DFT results

(001)-oriented Cs<sub>2</sub>MnVSe<sub>4</sub> surface (space group No. 93) / r2SCAN+rVV10 / surface energy σ: 0.3 J/m²
Sc<sub>2</sub>Pt<sub>2</sub>Sn (space group No. 15) / r²SCAN / average interband contribution to Im(ε) in the 800–2500 nm range: 37
Cu<sub>2</sub>SiSe<sub>3</sub> (space group No. 14) / r2SCAN+rVV10 / density ρ: 5.34 g/cm^3 / energy above the convex hull of competing phases: 72 meV per atom / E<sub>coh</sub> per atom: 3.82 eV per atom; vs experimental value: Cu2SiSe3 (β, monoclinic, Cc): density 5.237 g/cm³ (X-ray density)
K<sub>2</sub>NpSnS<sub>4</sub> (space group No. 10) / r2SCAN+rVV10 / normalized first moment of the occupied Sn 5s projected density of states about the VBM: -5.11 eV / per-atom electron population of the occupied Sn(5p) states: 1.6 / per-atom electron population of the occupied S(3p) states: 4.7 / normalized first moment of the occupied S 3p projected density of states about the VBM: -2.74 eV
SrTa2O6 (space group Pnma), (010) surface, ending in half a plane of SrO2 over O / r²SCAN / E − E<sub>VBM</sub> of occupied surface states: 0.22 eV / mean of the two principal surface stresses (tension positive): 1.3 N/m
AcMoO<sub>4</sub>Br (space group No. 12) / r²SCAN / electric field gradient (EFG) V<sub>zz</sub> at actinium nuclei: 4.62 ×10²¹ V/m² / asymmetry parameter of the electric field gradient at Ac: 0.76 / electric field gradient (EFG) V<sub>zz</sub> at molybdenum nuclei: 7.01 ×10²¹ V/m² / asymmetry parameter of the electric field gradient at Mo: 0.34 / magnitude of the Mo quadrupole coupling constant: 3.73 MHz / highest NQR transition frequency for Mo: 1.10 MHz
LiGaH<sub>3</sub> (space group No. 14) / r²SCAN / electric field gradient (EFG) V<sub>zz</sub> at lithium nuclei: 0.097 ×10²¹ V/m² / asymmetry parameter of the electric field gradient at Li: 0.48 / magnitude of the Li quadrupole coupling constant: 0.094 MHz / highest NQR transition frequency for Li: 0.049 MHz / electric field gradient (EFG) V<sub>zz</sub> at gallium nuclei: 6.22 ×10²¹ V/m² / asymmetry parameter of the electric field gradient at Ga: 0.97
Ni<sub>2</sub>Si<sub>3</sub> (space group No. 194) / r²SCAN / volume-normalized absorption cross section of a small nanosphere in water (400–700 nm): 13 μm²/μm³ / volume-normalized absorption cross section of a small nanosphere in water (700–1350 nm): 8.2 μm²/μm³
KInP<sub>2</sub>S<sub>7</sub> (space group No. 5) / r²SCAN / NLO coefficient d<sub>powder</sub>: 7.90 pm/V / maximum second-order NLO coefficient d for co-polarized fundamental and SH waves: 13.3 pm/V / Miller's rule coefficient Δ: 0.182 pm/V
Nb<sub>2</sub>W<sub>3</sub>Si<sub>3</sub>C<sub>8</sub> (space group No. 156), Ga-on-Si substitution (site 1 of 3), with 8.33% gallium / r²SCAN / lattice parameter along the a axis: 3.183 Å / unit-cell parameter c: 22.42 Å / average bond length at the dopant site (4 nearest neighbors): 2.046 Å / volumetric strain based on volume per atom: 0.433 %
(110)-oriented VMnCoSi surface (space group No. 216), film thickness 5.9 Å / optPBE-vdW / density of states within about 0.2 eV of the Fermi energy: 0.856 states/eV per atom / spin polarisation near the Fermi level: -5.03 % / largest local magnetic moment (spin contribution): 0.496 μB
MgAl<sub>2</sub>O<sub>4</sub> (space group No. 141), Au-on-Al substitution, site fraction 1/8 / DD-PBE0 / calculated max. energy gap near E<sub>F</sub>: 4.037 eV / calculated gap between the highest occupied and lowest unoccupied levels: 4.037 eV
Na3Sn (space group Fm-3m) / r²SCAN / ΔH<sub>f</sub>: -0.2 eV per atom
Rb<sub>3</sub>(SH)<sub>2</sub>(SeH) (space group No. 11) / r2SCAN+rVV10 / shear modulus: 6 GPa / Young's modulus: 15 GPa
(111)-oriented Mn<sub>2</sub>Rh<sub>6</sub>B surface (space group No. 225), film thickness 8.9 Å / r2SCAN+rVV10 / density of states within about 0.2 eV of the Fermi energy: 0.812 states/eV per atom / spin polarisation near the Fermi level: 14.93 % / largest local magnetic moment (spin contribution): 4.387 μB
HfAuIn2 (space group P4/mmm) / r²SCAN / elastic stiffness C11: 155 GPa / elastic stiffness C12: 98.5 GPa / elastic stiffness C13: 84.4 GPa / elastic stiffness C33: 164 GPa / elastic stiffness C44: 53.7 GPa / elastic stiffness C66: 50.1 GPa